Simulation summary

crystal; space group; theory; remark; enthalpy of formation [eV/atom]
orthorhombic BaPt; Cmcm, No. 63; r2SCAN+rVV10; -; -0.81
monoclinic gallium metaphosphate (GaP3O9); Cc, No. 9; DFT (r2SCAN); -; -2.28
CsRhPd2Sb2; P-3m1; DFT (PBEsol); -; -0.41
monoclinic WMo3O12; Pm, No. 6; DFT (r2SCAN); -; -2.07
tetragonal YTl2; I4_1/amd, No. 141; DFT (r2SCAN); -; -0.37
tetragonal BaAg4TeSe2; P4/mmm, No. 123; r2SCAN+rVV10; -; -0.64
tetragonal ZrTa; P4/nmm, No. 129; DFT (PBEsol); -; 0.07
LiErTe2; I41/amd; r2SCAN+rVV10; -; -1.48
monoclinic aluminium niobate; -; r2SCAN+rVV10; -; -3.13
MgVO3; Cmcm; r2SCAN+U; -; -2.75
Gd3Co7Ir2B6; Cmmm; DFT (r2SCAN); -; -0.46
tetragonal LiCl·6H2O; P-4, No. 81; r2SCAN+D3; -; -1.14
cubic rubidium hexafluorozirconate (Rb2ZrF6); Fm-3m, No. 225; r2SCAN0; -; -3.70
tetragonal Cs4FeO4; I-4, No. 82; DFT (PBE); -; -1.32
cubic NiMnTe; F-43m, No. 216; DFT (r2SCAN); -; -0.33
monoclinic Zn2Se7; C2, No. 5; r2SCAN+rVV10; -; -0.29
TaWMo2; Fm-3m; DFT (LDA); -; -0.14
orthorhombic UMoB4; Pbam, No. 55; DFT (r2SCAN); -; -0.57
trigonal Mn3Co6Ge2Si; P-3m1, No. 164; DFT (r2SCAN); -; -0.34
orthorhombic CsCuO2; Immm, No. 71; r2SCAN+rVV10; -; -1.17
NaOH·2H2O; Pmm2; r2SCAN+rVV10; -; -1.15
orthorhombic CoCuAl2; Pmc2_1, No. 26; SevenNet-0 (machine-learned potential); -; -0.40
NaTl3V2O6F2; P-3m1; r2SCAN+rVV10; -; -2.18
LiCoMoCl6; P321; r2SCAN+U+rVV10; -; -1.35
monoclinic MnGa2I8; C2/m, No. 12; r2SCAN+U+rVV10; -; -0.62
hexagonal LiYSi; P-6m2, No. 187; DFT (r2SCAN); -; -0.61
tetragonal Ti2RhIr; I4/mmm, No. 139; DFT (PBE); -; -0.81
cubic KMnH3; Pm-3m, No. 221; DFT (r2SCAN); -; -0.18
RePt4; I4/m; DFT (r2SCAN); -; -0.11
hexagonal Ta2VN3; P-6, No. 174; DFT (LDA); doubtful: it includes the strain energy of another functional's geometry; -1.68
cubic Tl3VSe4; I-43m, No. 217; r2SCAN+rVV10; -; -0.63
CaY5P4; P-3m1; DFT (PBEsol); -; -1.34